Calculations on cubic Ag2CoCu in #225 with EAM (force field) yield a C11 of 106.5 GPa, a C12 of 124.9 GPa and a C44 of 67.60 GPa.
With DFT-PBEsol, we obtain for B19 MoPt a mean atomic volume of 14.9 Å^3/atom.
Calculations on B2 ruthenium monosilicide (-0.75% strain applied along the [110] axis) with DFT-PBE (remark: without LO-TO splitting) yield a highest phonon wavenumber at q = 0 (without LO–TO splitting) of 237 cm⁻¹.
In the lab, MgIn2S4 (spinel, Fd-3m) shows a density of 4.132 g/cm³ (X-ray density). Calculations on tetragonal MgIn2S4 (magnesium indium sulfide) in #82 with DFT-PBE yield a crystal density of 3.44 g/cc, an energy relative to the most stable decomposition products of 20 meV per atom and a cohesive energy Ec of 3.44 eV atom⁻¹.